DFT results

r2SCAN meta-GGA run on ZnMnSnS4 in Imma finished: zinc 3d density of states at the Fermi energy per eV per zinc atom = 0.002, manganese 3d density of states at the Fermi energy per eV per manganese atom = 0.11, tin 5s density of states at the Fermi energy per eV per tin atom = 0.028, tin 5p density of states at the Fermi energy per eV per tin atom = 0.003, sulfur 3p density of states at the Fermi energy per eV per sulfur atom = 0.057
HSE06 + SOC run on SnGaZnSb3 in Imm2, No. 44 finished: smallest principal electron effective mass = 0.038 m_e, electron effective mass along the heaviest direction = 0.064 m_e, m_e* (DOS) = 0.036 m_e, 300 K effective density of conduction-band states N_C = 1.7e+17 per cm³, effective mass of holes = 0.17 m_e, smallest principal hole effective mass = 0.10 m_e
PBEsol+DMFT run on BaMoPO6 in P312 finished: highest long-lived on-site d-electron moment in the paramagnetic (PM) phase = 0.907 Bohr magnetons, largest equal-time local magnetic moment of any d shell = 1.652 Bohr magnetons
optB88-vdW run on MnSiO3 clinopyroxene finished: enthalpy of formation = -2.40 eV per atom; vs experiment: MnSiO3 (rhodonite, P-1): formation enthalpy -1320.9 kJ/mol (298.15 K)
r2SCAN meta-GGA run on La2Pt4GaSn3 in P-4m2 finished: tin 5p density of states at the Fermi energy per eV per tin atom = 0.41
HSE06 + SOC run on NbInO4 in P2/c, No. 13, conduction electrons finished: S (300 K, doping 1e+18 cm⁻³) = -620 μV K⁻¹, S (300 K, doping 1e+19 cm⁻³) = -424 μV K⁻¹, S (300 K, doping 1e+20 cm⁻³) = -240 μV K⁻¹, S (300 K, doping 1e+21 cm⁻³) = -103 μV K⁻¹
r²SCAN+D4 run on WO2 in R3m finished: density = 10.40 g/cm3; vs experiment: WO2 (MoO2 type, monoclinic, P21/c): density 10.82 g/cm³ (X-ray)
r2SCAN meta-GGA run on Ag2S2O7 in P-1, No. 2 finished: C45 = 1.0 GPa, C46 = -0.7 GPa, C56 = 4.8 GPa
r2SCAN meta-GGA run on Zr4Zn2N in Fd-3m finished: L* value = 77, CIE a* = 1, colour coordinate b* = -1, C*_ab = 2
r2SCAN meta-GGA run on IrTc in P-6m2, No. 187 finished: average net Bader charge per Tc atom = 0.40 e, average net Bader charge per Ir atom = -0.40 e
r2SCAN meta-GGA run on HfSr3O5 in P2/c, No. 13 finished: atomic volume = 15.9 A^3/atom
PET-MAD-S 1.6 (machine-learned potential) run on MgGeTe2 in P4/mmm, No. 123 finished: K_0 = 47 GPa
r²SCAN+rVV10 run on TaSeS in R3m, No. 160 finished: wavelength of the dip in reflectivity = 670 nm, reflectance at the dip minimum = 27 %
r²SCAN+rVV10 shifted to the HSE06 gap run on C4H10Cl4HfSe2 in P21, No. 4 finished: zero-frequency electronic refractive index = 1.81, optical dielectric constant = 3.27, index of refraction at 589 nm = 1.85, birefringence in the long-wavelength limit = 0.049, birefringence Δn at 589 nm = 0.055, reciprocal dispersive power = 29
r2SCAN meta-GGA run on zinc-blende ZnS in F-43m (remark: of the electrons alone, at long wavelengths) finished: refractive index (RI) = 2.33, optical anisotropy Δn = 0.000; vs experiment: refractive index 2.37 (sphalerite, at 589 nm, mineral); ZnS (wurtzite, P63mc): size of the birefringence 0.004 (single crystal, at 1400 nm)
r2SCAN meta-GGA run on amorphous SiO2/largely crystalline HfO2 with an oxide layer of 75% Zr and 25% P (remark: a learned potential made the glass) finished: gate threshold voltage shift = -0.114 V, increase in stack thickness = 2.965 angstrom, per-cation energy referenced to the corresponding crystalline oxide = 0.038 eV
r2SCAN meta-GGA run on InRh4Hf3 in R-3m, No. 166 finished: minimum Hf–Rh interatomic distance = 2.63 angstrom, minimum Rh–In interatomic distance = 2.88 angstrom
HLE17 run on Bi2O5 in C2/c, No. 15 finished: calculated E_gap = 0.00 eV
derived from r²SCAN and from the RPA on the volume (on r²SCAN's orbitals) run on ullmannite-type PdSbTe finished: relative contraction on going to the RPA = 2.1 %
r2SCAN meta-GGA run on InTi4Se8 in F-43m finished: magnetization M = 0.00 μB/atom
r²SCAN+rVV10 run on film of KNdS2(0001) on Ca2ZnN2(001) finished: W_sep = 0.29 J m-2, minimum interfacial distance = 2.74 angstrom, interfacial dipole = -0.74 eV
PET-OMAD-S (machine-learned potential) run on NaBC in P63/mmc, No. 194 finished: enthalpy of formation = -0.03 eV per atom
r²SCAN+rVV10 with HSE06 band edges run on MgCa5Te6 in C2/m, No. 12, V_Mg defect, defect formation energy minimized over growth conditions finished: formation energy (E_F = E_g/2) = 0.27 eV
r2SCAN meta-GGA run on Ir9Co2Fe in P4/mmm, No. 123 finished: minimum Co–Ir interatomic distance = 2.67 angstrom, d_NN(Ir–Ir) = 2.67 angstrom, minimum Fe–Ir interatomic distance = 2.69 angstrom
r²SCAN+rVV10 run on C19H17ClO in P21, No. 4 finished: hole effective mass along the a axis = 17 m_e, b-axis hole effective mass = 23 m_e
r2SCAN meta-GGA run on Pt3Se2 in R32, No. 155 finished: minimum Pt–Se interatomic distance = 2.52 angstrom
r2SCAN meta-GGA run on MgHg2S3 in Imm2 finished: atomic volume = 24.8 A^3/atom
r2SCAN meta-GGA run on ScNb3Mn8 in Cm finished: modulus of rigidity (G) = 91.5 GPa, elastic modulus (E) = 207 GPa, Poisson's ratio (μ) = 0.13, density = 6.99 g/cm3, B = 93.2 GPa, universal anisotropy index A^U = 0.05
r2SCAN meta-GGA run on Mg3YSrLiN4 in C2/m, No. 12 finished: enthalpy of formation = -0.98 eV per atom
r²SCAN shifted to the HSE06 gap run on Rb2K2V2O7 in C2/m finished: principal index of refraction at λ = 589 nm with vibration direction 37° from c = 1.72, refractive index for 589 nm light polarised parallel to the b-axis = 1.82, 589 nm refractive index along an indicatrix axis inclined at 25° to a = 1.83
r2SCAN meta-GGA run on Cd3PbS4 in Pm, No. 6, under biaxial strain of +2.25% in the (001) plane finished: atomic volume = 27.5 A^3/atom
SCAN run on Ti2Ta3CN4 in P-6m2, No. 187 finished: magnetization M = 0.13 μB/atom